Compound  Symmetry  System  Method  Sommerfeld coefficient [mJ/(mol K²)]
tetragonal Mo1 Zr3  P4/nmm  -  PBEsol+DMFT  15.220
tetragonal Cr1 Ge1 Zr1  I4/mmm  -  PBEsol+DMFT  9.831
cubic P1 Pd2  Fm-3m  in the Cu2P lattice  PBEsol+DMFT  3.843
tetragonal Co1 Ge1 Ta1  P42/mmc  -  PBEsol+DMFT  4.674